First-principles data

PbSiGe2 [P3m1] was studied in PBE, where its unit-cell volume (4 atoms) equals 108.2 Å³.